According to DFT (r2SCAN), KTlCu2Br4 (space group I222) has a unit-cell volume (16 atoms) of 490.3 Å³.
At the DFT (PBEsol) level, zincblende InN shows a unit-cell volume of 124.2 Å³ and a number of atoms in the cell of 8.
According to DFT (r2SCAN), MoRhCu (space group Imm2) has a unit-cell volume (Z = 2) of 81.43 Å³.
At the DFT (PBEsol) level, Nb2CuSn (space group P4/mmm) shows a unit-cell volume of 66.99 Å³ and a number of formula units Z of 1.
According to DFT (r2SCAN), CaGe3 (space group I4/mmm) has a unit-cell volume (Z = 8) of 665.0 Å³.
At the DFT-LDA level, Al3PAs2 (space group C2/m) shows a unit-cell volume of 204.2 Å³ and a number of atoms in the cell of 12.
According to PET-OMat-S (machine-learned potential), Mg3Al2P4 (space group C2/c) has a unit-cell volume of 730.7 Å³ and a number of formula units Z of 4.
At the DFT (PBE) level, Hf2WTi2N5 (space group Imm2) shows a unit-cell volume of 212.7 Å³ and a number of atoms in the cell of 20.
At the PET-MAD-S 1.6 (machine-learned potential) level, CsCuI2 (space group P4/nmm) shows a unit-cell volume (8 atoms) of 306.9 Å³.
According to SevenNet-0 (machine-learned potential), Ca3BeN2O (space group P4/mmm) has a unit-cell volume of 102.2 Å³ and a number of formula units Z of 1.
At the DFT (r2SCAN) level, La2O2Se (space group I4/mmm) shows a unit-cell volume (10 atoms) of 206.9 Å³.
At the hybrid DFT (HSE06) level, TiPtCuIn (space group F-43m) shows a unit-cell volume of 252.9 Å³ and a number of atoms in the cell of 16.
At the r2SCAN+U level, CoCrO(PO4) (space group Imma) shows a unit-cell volume of 349.8 Å³ and a number of atoms in the cell of 32.
At the BLYP level, CaCu2GeSi (space group I4mm) shows a unit-cell volume (Z = 2) of 180.9 Å³.
At the PET-OMat-S (machine-learned potential) level, La2Fe17 (space group R-3m) shows a unit-cell volume (hexagonal axes) of 805.4 Å³, a number of formula units Z of 3 and a volume per atom of 14.13 Å³.
According to DFT (r2SCAN), O3-NaCrO2 (space group R-3m) (remark: not the ground state) has a unit-cell volume (hexagonal axes) of 122.3 Å³ and a number of atoms in the cell of 12.
At the DFT (r2SCAN) level, Sr2CaGa3Si3H3 (space group R3) shows a unit-cell volume (hexagonal axes, Z = 3) of 654.5 Å³.
At the rev-vdW-DF2 level, alpha-GeSe (space group Pnma) shows a unit-cell volume of 189.0 Å³ and a number of atoms in the cell of 8.
According to PBE+U, Rb4HgNi3F12 (space group R-3m) has a unit-cell volume (hexagonal axes) of 1003 Å³ and a number of formula units Z of 3.
At the PW91 level, HfRuSe4 (space group P4/mmm) shows a unit-cell volume (Z = 1) of 126.2 Å³ and a volume per atom of 21.03 Å³.
According to DFT (r2SCAN), Ta2W6NbCr (space group Amm2) has a unit-cell volume of 320.6 Å³ and a number of formula units Z of 2.
At the DFT-LDA level, Cu2CdSiS2Se2 (space group Fmm2) shows a unit-cell volume (32 atoms) of 628.1 Å³ and a volume per atom of 19.63 Å³.
According to r2SCAN+rVV10, Hg3SbF6 (space group P-3m1) has a unit-cell volume (Z = 1) of 177.0 Å³.
According to DFT (r2SCAN), PtGeS (space group Pca2_1) has a unit-cell volume (12 atoms) of 205.3 Å³ and a volume per atom of 17.11 Å³.
At the vdW-DF2 level, V5Al (space group Cmmm) shows a unit-cell volume of 171.8 Å³ and a number of atoms in the cell of 12.
According to PET-OMAD-S (machine-learned potential), CsCl-type LaZn has a unit-cell volume of 49.72 Å³ and a number of formula units Z of 1.
According to HSEsol, Au2Al2SeS3 (space group C2) has a unit-cell volume of 334.7 Å³ and a number of atoms in the cell of 16.
According to DFT (PBEsol), LaYCu2 (space group Amm2) has a unit-cell volume of 178.0 Å³, a number of atoms in the cell of 8 and a volume per atom of 22.26 Å³.
According to DFT (PBE), Al4GeSiS10 (space group Pmn2_1) has a unit-cell volume of 701.0 Å³ and a number of formula units Z of 2.
At the PBE+D3(BJ) level, ordered As2S1.5Se1.5 (space group Cm) shows a unit-cell volume of 433.4 Å³ and a number of atoms in the cell of 20.
At the DFT (PBE) level, ZrSiO4 (space group Cmmm) shows a unit-cell volume of 126.5 Å³ and a number of formula units Z of 2.
At the hybrid DFT (HSE06) level, LaCuS2 (space group P3m1) shows a unit-cell volume (Z = 1) of 92.53 Å³.